Task: estimate the PBEsol+DMFT result for Al<sub>2</sub>RuTi (space group Fm-3m, #225).
Answer: linear specific heat coefficient γ 13.668 mJ/(mol K²)

Task: estimate the self-consistent phonons (a learned potential corrected by r2SCAN, on DFT's structure as the potential relaxed it when warm) result for ReB2-type ruthenium diboride (RuB2) (space group P6<sub>3</sub>/mmc, #194) (temperature: 300).
Answer: S<sub>vib</sub> (300 K, SCPH, r2SCAN-corrected MLIP) 38.1 J/(mol K), SCPH stabilisation temperature with a machine-learned force field corrected to the r2SCAN level 0.0 K and anharmonicity measure σ^A at room temperature without zero-point motion (SCPH, r2SCAN-corrected potential) 0.15